{"compound": "corundum-type V₂O₃", "method": "DFT-PBEsol", "remark": "doubtful", "cell volume V (hexagonal axes) [Å³]": 280.9, "number of formula units Z": 6}
{"compound": "Cd₂TeS", "space_group": "No. 8", "method": "DFT-PBE", "volume of the unit cell (16 atoms) [Å³]": 489.6, "volume per atom [Å³]": 30.60}
{"compound": "HfTi4S10", "space_group": "P-3m1", "method": "r2SCAN+D3(BJ)", "unit cell volume [Å³]": 295.2, "number of atoms in the cell": 15, "volume per atom [Å³]": 19.68}
{"compound": "Ac5As2O10Cl", "space_group": "C2/m", "method": "DFT (r2SCAN)", "unit cell volume [Å³]": 661.7, "number of formula units Z": 2}
{"compound": "Hf3Fe2Ru", "space_group": "P4/mmm", "method": "DFT (r2SCAN)", "unit cell volume [Å³]": 95.70, "number of formula units Z": 1, "volume per atom [Å³]": 15.95}
{"compound": "Ag₃CuSe₂ (silver copper selenide)", "space_group": "No. 72", "method": "PET-OMAD-S (machine-learned potential)", "remark": "doubtful: it relaxed to a cell whose proportions differ from the given one's by over 8%", "unit cell volume (24 atoms) [Å³]": 442.9}
{"compound": "intermetallic CuZr₂", "space_group": "No. 139", "method": "revTPSS", "unit cell volume [Å³]": 113.1, "number of formula units Z": 2}
{"compound": "CrSb2", "space_group": "I4/mcm", "method": "DFT (r2SCAN)", "conventional cell volume [Å³]": 264.2, "number of formula units Z": 4}
{"compound": "intermetallic Pd₃Ni", "space_group": "No. 194", "method": "DFT (r2SCAN)", "cell volume V [Å³]": 112.9, "number of formula units Z": 2, "volume per atom [Å³]": 14.11}
{"compound": "TiGaAs (titanium gallium arsenide)", "space_group": "No. 129", "method": "DFT (r2SCAN)", "volume of the unit cell [Å³]": 100.6, "number of atoms in the cell": 6}
{"compound": "PbSn₂GeSeTe₃", "space_group": "No. 6", "method": "DFT-PBEsol", "unit cell volume (16 atoms) [Å³]": 474.0}
{"compound": "Cd3Zn5Br16", "space_group": "C2", "method": "DFT (r2SCAN)", "unit cell volume (96 atoms) [Å³]": 3138, "volume per atom [Å³]": 32.69}
{"compound": "NbSe2", "space_group": "P63/mmc", "method": "rev-vdW-DF2", "unit cell volume [Å³]": 257.6, "number of formula units Z": 4, "volume per atom [Å³]": 21.47}
{"compound": "In2Ga2PAs3", "space_group": "F-43m", "method": "PET-MAD-S 1.6 (machine-learned potential)", "unit-cell volume [Å³]": 1600, "number of formula units Z": 8}
{"compound": "Cd₂HgS₃ (cadmium mercury sulfide)", "space_group": "No. 139", "method": "DFT (r2SCAN)", "volume of the unit cell [Å³]": 247.8, "number of atoms in the cell": 12}
{"compound": "CaCu2Si", "space_group": "R-3m", "method": "r2SCAN+SOC", "volume of the conventional unit cell (hexagonal axes, Z = 3) [Å³]": 214.2}